First-principles data

LDA predicts that MnFe (space group P4/mmm) has a magnetization allowing for noncollinear spins of 0.61 T and a ΔE = E(FM) − E(lowest order, noncollinear included) of 206 meV per magnetic atom.